Calculated properties

HSE06 run on Bi2NiTiO6 [P2_1/c, monoclinic] finished: calculated least direct gap = 3.35 eV, calculated band gap with spin-orbit coupling = 2.99 eV
r²SCAN+U+rVV10 run on AgCuF5 [C2/m, monoclinic] finished: electrons per atom (filled shells, Ag 4d) = 9.2, band centre from the valence band top (filled shells, Ag 4d) = -2.78 eV, electrons per atom (filled shells, Cu 3d) = 8.7, band centre from the valence band top (filled shells, Cu 3d) = -5.70 eV, electrons per atom (filled shells, F 2p) = 5.6, band centre from the valence band top (filled shells, F 2p) = -3.40 eV
r²SCAN with HSE06 band edges run on BiSnSbO6 [P-31c, trigonal], N incorporated on the O sublattice finished: unpaired electrons (charge +3) = 0.00, unpaired electrons (charge 0) = 1, unpaired electrons (charge -1) = 0.00
r²SCAN run on Pd3TlH [Pm-3m, cubic] finished: absorption of a small sphere in water (400 to 700 nm) = 15 μm²/μm³, absorption of a small sphere in water (700 to 1350 nm) = 1.3 μm²/μm³